[HSEsol] HT-Li3InBr6: calculated smallest direct gap = 3.66 eV, density ρ = 4.08 g/cc, E_compound − E_competing phases = 26 meV/atom
[r2SCAN+U] monoclinic K2MnPdCl6 (P2_1/c): mean atomic volume = 24 Å³/atom
[DFT-r2SCAN] tetragonal RuRh (P4/mmm): DOS within ~0.4 eV of EF = 1.067 states/eV per atom
[optB86b-vdW] BiHgOSeF (P4/nmm): density ρ = 8.45 g/cc, E_compound − E_competing phases = 196 meV/atom
[DFT-r2SCAN] tetragonal LiZn2BO4 (I-42m): formation enthalpy = -2.1 eV per atom
[DFT-r2SCAN] cubic Zr8P7 (Fm-3m): solar-weighted absorptance of a planar surface = 43 %, localised surface plasmon Q factor (−ε1/ε2) for 633 nm light = 0.37, optical reflectance for 633 nm light = 56 %, reflectance difference between polarizations at 633 nm = 0 points, intermediate-to-maximum principal plasma frequency ratio = 1
[DFT-PBEsol] cubic Al (Fm-3m): bulk elastic modulus = 82 GPa; vs lab value: bulk modulus = 75 GPa (pure, soft)
[r2SCAN+rVV10] orthorhombic RbF·H2O (Pnma): formation enthalpy = -1.8 eV per atom